First-principles data

- Ti2ReSSe5 [Cm]: PBEsol+DMFT electronic heat capacity coefficient γ 21.492 mJ/(mol K²)
- barium ruthenate (BaRuO3) [P6_3mc]: PBEsol+DMFT electronic heat capacity coefficient γ 22.635 mJ/(mol K²)